r2SCAN meta-GGA gives orthorhombic Na2PuO4 (space group No. 55) a unit-cell volume of 188.4 Å³, a number of formula units Z of 2 and a volume per atom of 13.46 Å³. PBE+U predicts that orthorhombic Sm3FeO6 (space group No. 36) has a unit-cell volume of 585.2 Å³ and a number of atoms in the cell of 40. r2SCAN meta-GGA gives tetragonal Ca8Zn3Ag (space group No. 89) a unit-cell volume (Z = 1) of 372.1 Å³. DFT (PBEsol) gives InGaAlBP4 (space group Cm) a unit-cell volume (Z = 2) of 303.7 Å³ and a volume per atom of 18.98 Å³. PET-MAD-S 1.6 (machine-learned potential) gives rhombohedral CsIrS2 (space group No. 160) a unit-cell volume (hexagonal axes, Z = 3) of 270.7 Å³. DFT-LDA predicts that SiO2 (space group P6322) has a unit-cell volume of 176.1 Å³, a number of formula units Z of 4 and a volume per atom of 14.68 Å³. r2SCAN+rVV10 predicts that orthorhombic Au2Cu3NiIn2 (space group No. 38) has a unit-cell volume of 240.6 Å³, a number of formula units Z of 2 and a volume per atom of 15.04 Å³. r2SCAN meta-GGA gives monoclinic Ba4Fe2Po2O11 (space group No. 8) a unit-cell volume (Z = 2) of 638.8 Å³. GFN1-xTB (tight binding) predicts that wurtzite GaN (space group No. 186) has a unit-cell volume of 51.84 Å³, a number of formula units Z of 2 and a volume per atom of 12.96 Å³. DFT-LDA gives orthorhombic Ca2Mg3InZn4 (space group No. 21) a unit-cell volume of 416.3 Å³ and a number of atoms in the cell of 20. DFT (PBEsol) predicts that cubic PtAlSn (space group No. 216) has a unit-cell volume (Z = 4) of 232.8 Å³. r2SCAN+rVV10 gives monoclinic As2TeS2 (space group No. 14) a unit-cell volume of 518.4 Å³ and a number of formula units Z of 4. DFT (PBEsol) predicts that orthorhombic LaAu (space group No. 63) has a unit-cell volume (Z = 4) of 212.5 Å³ and a volume per atom of 26.56 Å³. r2SCAN meta-GGA gives rhombohedral MgGaB3 (space group No. 166) a unit-cell volume (hexagonal axes) of 305.1 Å³, a number of formula units Z of 6 and a volume per atom of 10.17 Å³. r2SCAN meta-GGA predicts that cubic Li2RhAl (space group No. 216) has a unit-cell volume of 213.3 Å³ and a number of formula units Z of 4. CHGNet 0.3.0 (machine-learned potential) predicts that alpha-Sn has a unit-cell volume of 294.9 Å³ and a number of atoms in the cell of 8. r2SCAN+D3(BJ) predicts that H2Hg2O3 (space group P-3m1) has a unit-cell volume of 82.48 Å³ and a number of formula units Z of 1. r2SCAN+D3(BJ)-ATM gives monoclinic Sr2TaNbF14 (space group No. 6) a unit-cell volume (18 atoms) of 233.3 Å³. r2SCAN meta-GGA gives Ca2AuP (space group R3m) a unit-cell volume (hexagonal axes, 12 atoms) of 324.9 Å³. r2SCAN+rVV10 gives triclinic C32H36Al2Cl2CrN2S2 (space group No. 2) a unit-cell volume (Z = 1) of 791.6 Å³. WC predicts that zinc-blende CdSe (space group F-43m) has a unit-cell volume of 227.0 Å³ and a number of atoms in the cell of 8. DFT (PBE) predicts that tetragonal Mn3AgN (space group No. 115) has a unit-cell volume (Z = 1) of 62.25 Å³. DFT-LDA predicts that cubic Mn2CoMg (space group No. 216) (remark: doubtful) has a unit-cell volume (Z = 4) of 184.2 Å³ and a volume per atom of 11.51 Å³. r2SCAN+rVV10 gives hcp Ar (space group P63/mmc) a unit-cell volume (2 atoms) of 69.68 Å³ and a volume per atom of 34.84 Å³. r2SCAN meta-GGA predicts that hexagonal Sr2CuAuAs2 (space group No. 187) has a unit-cell volume of 142.2 Å³ and a number of formula units Z of 1. r2SCAN+rVV10 gives cubic Y2MnSe4 (space group No. 227) a unit-cell volume of 1533 Å³ and a number of formula units Z of 8. DFT (PBEsol) gives tetragonal KAlZr2O6 (space group No. 123) a unit-cell volume of 133.3 Å³, a number of atoms in the cell of 10 and a volume per atom of 13.33 Å³. MS-PBEl predicts that Cu3As (space group Pm-3n) has a unit-cell volume (Z = 2) of 102.9 Å³. SevenNet-0 (machine-learned potential) gives hexagonal W3Ta2C5 (space group No. 187) a unit-cell volume (Z = 1) of 110.6 Å³. DFT (PBE) gives cubic WO3 (space group No. 221) a unit-cell volume of 56.01 Å³, a number of atoms in the cell of 4 and a volume per atom of 14.00 Å³. r2SCAN meta-GGA gives monoclinic YGaMoO6 (space group No. 7) a unit-cell volume of 213.8 Å³ and a number of formula units Z of 2. BEEF-vdW predicts that PdTe5 (space group P-1) has a unit-cell volume of 182.1 Å³, a number of formula units Z of 1 and a volume per atom of 30.34 Å³.